## Ag$_{6}$InO$_{8}$Cl (No. 225)
DFT-r2SCAN results
plasma frequency: 1.83 eV
rms band velocity at the Fermi level: 1.99 ×10⁵ m/s
ρλ: 30.8 ×10⁻¹⁶ Ω m²

## Hf$_{5}$Ti$_{2}$N$_{8}$ (No. 12)
DFT-r2SCAN results
magnetization M: 0.00 μ_B/atom

## In3AlP4 (R-3m), neutral Al interstitial, 32-atom cell
DFT-PBEsol results
density of electronic states g(E) within roughly 0.4 eV on either side of the Fermi level: 0.327 states/eV per atom

## Sr$_{2}$CdSb$_{2}$ (No. 36), ε = +1% along [001], all other strain components zero
AM05 results
strain energy: 0.217 meV/atom
uniaxial stress σ (positive in tension): 0.330 GPa